Calculations on Hf3GeN (Cmcm) with r2SCAN, for the best-conducting or the mean polarisation (remark: above a zero of ε1 at 1.27 eV that is too damped to count) yield an Epl of the lowest plasmon mode (best-conducting or average polarization) of 19.62 eV.
Calculations on the Sb_N defect in hexagonal antiperovskite Ba₃SbN with hybrid DFT (HSE06) yield a transition level (+2/0) above Ev of 0.79 eV and a transition level (+2/0) below Ec of 0.64 eV.
With r2SCAN+rVV10, we obtain for Ag₂MgSnS₄ (P-42m) a crystallographic density Dx of 4.30 g/cm3, a signed distance to the hull of all other phases (positive above) of 45 meV per atom and a cohesive energy of 3.63 eV/atom.
Calculations on CdBi₂ (I4₁22) with r2SCAN+rVV10 yield a resistivity × MFP, worst axis of 266 ×10⁻¹⁶ Ω m².
Calculations on the Er_Hf defect (site 2 of 2) in TiHf₂NbO₈ (Pmm2) (1-in-4 replacement) with DFT (PBEsol) yield an a-axis lattice constant of 3.935 Å, a unit cell dimension b of 3.902 Å, a unit cell dimension c of 10.32 Å, an average bond length at the dopant site (6 nearest neighbors) of 2.227 Å and a relative change in volume per atom of 3.139 %.
With DFT (r2SCAN), we obtain for Cu₃Au₈ (C2/m) an intensity reflection coefficient at 450 nm of 50 %, an intensity reflection coefficient at 550 nm of 60 %, an intensity reflection coefficient at 633 nm of 71 % and an intensity reflection coefficient at 650 nm of 74 %.
With DFT (PBEsol), we obtain for Ga3Al2P3Sb2 (Imm2) (-2% biaxial strain in the (001) plane) a V/N of 22.8 Å³ per atom.
With r2SCAN+rVV10 shifted to the HSE06 gap, we obtain for LaSc₃Te₆ (P2₁/m) a n(0) of 3.44, an electronic part of the relative permittivity (εel) of 11.8, a refractive index at 589 nm of 4.20, an optical birefringence (λ → ∞) of 0.049, a 589 nm birefringence of 0.404 and a lowest photon energy with direct absorption coefficient α_dir ≥ 1 μm⁻¹ of 1.00 eV.
Calculations on HfGeO4 (I41/a) with DFT-LDA yield a formation energy from the elements of -2.96 eV/atom.
Calculations on MgHgNiF₆ (P-31c) with r2SCAN+U yield a convex hull distance ΔE_hull of 29 meV per atom, a crystallographic density Dx of 5.72 g/cm3 and a spin-orbit-corrected formation energy per atom of -2.559 eV/atom.
With r2SCAN+rVV10, we obtain for amorphous Al47B31Y22 oxide (remark: a learned potential made the glass) a dens. of 3.355 g/cm3, a Young's modulus E of 100.063 GPa, a cation coordination number (mean) of 4.542, a mean bond distance of 1.881 Å and a formation energy per atom of -3.178 eV/atom.
Calculations on C16H14CaN2O4 (C2/c) with r2SCAN+rVV10 yield an electron DOS mass mde of 8.3 m_0, a conduction band effective density of states Nc at room temperature of 6.1e+20 per cm³, an E_CB2 − E_CB1 of 0.00 eV, an effective mass (holes) of 2.2 m_0, an effective hole mass for density of states calculations of 2.8 m_0 and an effective DOS Nv (T = 300 K) of 1.2e+20 per cm³.
With DFT (r2SCAN), we obtain for TlSmW₂O₈ (C2/m) (remark: 4f levels left out) a theoretical band gap Eg of 3.04 eV.
Calculations on BaAu6Ga (R-3m) with DFT (r2SCAN) yield a Ga NQCC (absolute value) of 62.3 MHz and a highest zero-field quadrupole resonance frequency of the Ga nuclei of 31.2 MHz.
With r2SCAN+rVV10 with HSE06 band edges, we obtain for a film of tetragonal Co₂B (110) on tetragonal BaAl₂Te₄ (100) (remark: this method failed a lab check: a barrier's change between two metals on one substrate) a barrier height ΦBn of 0.0101 eV and a barrier height ΦBp of 2.00 eV.
Calculations on Ba2Ga (I4/mcm) with DFT (r2SCAN) yield a frequency of the lowest Γ-point optical mode (negative values denote imaginary frequencies) of -79.06 cm^-1.
Calculations on the crystalline Ti₃ScC₄–a-ZrO₂ interface, with 2 O/nm² at the interface with DFT (r2SCAN) (remark: a learned potential made the glass; this method failed its lab check) yield an eWF of 3.546 eV.
Calculations on NpFe₂Ge₂ (C2/m) with DFT (r2SCAN) yield a V/N of 17.2 Å³ per atom.
Calculations on Ta₂AlCo₅ (C222) (under uniaxial strain of +1.2% in the [100] direction) with MACE-MPA-0 (machine-learned potential) yield a V/N of 12.7 Å³ per atom.
Calculations on Sc₆NiCu (I4/mmm) with DFT (r2SCAN) yield a Vzz(Ni) of 0.58 ×10²¹ V/m², an EFG asymmetry parameter η at the Ni site of 0.00, a Ni NQCC (absolute value) of 2.29 MHz, a highest zero-field quadrupole resonance frequency of the Ni nuclei of 1.15 MHz, a Vzz(Cu) of -0.53 ×10²¹ V/m² and an EFG asymmetry parameter η at the Cu site of 0.00.
Calculations on Mg₂AgF₅ (Cmcm) (ε_biax = -2% in the (001) plane) with DFT (PBEsol) yield a theoretical lowest direct band-gap energy E_dir of 2.081 eV.
With r2SCAN+U, we obtain for Ni₃IrO₅ (P-1) a crystallographic density Dx of 8.08 g/cm3 and a signed distance to the hull of all other phases (positive above) of 154 meV per atom.
With r2SCAN+rVV10 with HSE06 band edges, we obtain for the Te_Hg defect in HgBeTe₂ (I-42d) a free-to-bound emission linewidth at room temperature (hole capture in charge state -1) of 0.41 eV.
With HSE06+D3, we obtain for AsSeCl (P3m1) a frequency of the lowest Γ-point optical mode (negative values denote imaginary frequencies) of 88.72 cm^-1.